First-principles data

tetragonal V₄CrCo₃ [P4/mmm] | rMS-RPBEl (remark: another spin order may be lower) | net magnetic moment 5.02 μB/formula unit
rhombohedral scandium metaphosphate [R32] | r²SCAN | total spin moment 0.00 μB per formula unit
monoclinic ZrTi₄N [C2/c] | r²SCAN | net moment 0.00 μB per formula unit
orthorhombic FeCoPtNi [Pmmm] | WC | net magnetic moment per formula unit 5.53 μB
rhombohedral Li₄Co₃Cr₂O₁₀ [R3̄m] | r²SCAN | magnetic moment 5.00 μB per formula unit
rhombohedral Mn₂FeCr₃O₈ [R3̄m] | r2SCAN+U | net magnetic moment 0.00 μB per formula unit
orthorhombic lead zirconium oxide [Amm2] | HSE06 | magnetic moment 0.00 μB/formula unit
rhombohedral YV₆Sn₄ [R3̄m] | r²SCAN | total magnetic moment 0.00 μB/formula unit
monoclinic Au₂CoGeO₄ [Pc] | r²SCAN | magnetic moment 0.00 μB/formula unit
monoclinic Ag₂RuO₂(AsO₄) [C2/m] | r²SCAN | magnetic moment 0.00 μB/formula unit
orthorhombic NdOs₂BeB [F222] | r²SCAN (remark: 4f moments left out) | magnetic moment 0.00 μB per formula unit
hexagonal KGe₃TaO₉ [P6̄c2] | r2SCAN+rVV10 | net magnetic moment per formula unit 0.00 μB
trigonal Sn₂GeO₆ [P321] | r2SCAN+rVV10 | magnetic moment 0.00 μB/formula unit
monoclinic Zr₁₅IrSi₁₆ [C2] | r²SCAN | magnetic moment per formula unit 0.00 μB
BaTi2Sb2S [P4/mmm] | r²SCAN (remark: another spin order may be lower) | total magnetic moment per formula unit 2.49 μB
YAu8Sc7S16 [Pm] | r2SCANh | total spin moment 0.00 μB/formula unit
RbCoNb2O7 [P2/c] | PBE+U | magnetic moment 0.00 μB per formula unit
tetragonal CoAuGa₃ [P4/nmm] | r²SCAN | net moment per formula unit 0.78 μB
rhombohedral Rb₂Mn₃ZrF₁₂ [R3̄m] | PBE+U (remark: another spin order may be lower) | total spin moment 5.00 μB/formula unit
tetragonal SbI₂ [P4/nbm] | r2SCAN+D4 | total spin moment per formula unit 0.00 μB
monoclinic KNF₅ [C2/m] | r2SCAN+rVV10 | net moment per formula unit 1.00 μB
orthorhombic Ba₂Al₉ [Cmcm] | revTPSS | net moment 0.00 μB/formula unit
CePt [Cmcm] | AM05 | total magnetic moment 0.43 μB/formula unit
cubic CoBiO₃ [Pm3̄m] | r2SCAN+SOC | magnetic moment 0.02 μB per formula unit
BaMg2P2 [P-3m1] | rev-vdW-DF2 | net magnetic moment 0.00 μB per formula unit
Ba5La3Sb6 [P1] | r2SCAN+rVV10 (remark: the magnetic order is undecided) | net magnetic moment 0.37 μB per formula unit
tetragonal CaMnO₂ [I4₁/amd] | BLYP | net magnetic moment per formula unit 0.00 μB
tetragonal CoPtCuNi [P4mm] | PBE (remark: another spin order may be lower) | magnetic moment 2.40 μB per formula unit
tetragonal Rb₃Yb₂H₇ [I4/mmm] | PBE | total magnetic moment 0.00 μB per formula unit
OsIr2 [P3112] | r2SCAN+rVV10 | total magnetic moment per formula unit 0.00 μB
tetragonal MnCo₂In₃ [P4/mmm] | PBEsol+SOC (remark: another spin order may be lower) | total spin moment 4.10 μB per formula unit
orthorhombic AgNiF₃ [Pnma] | PBE | total spin moment 0.00 μB per formula unit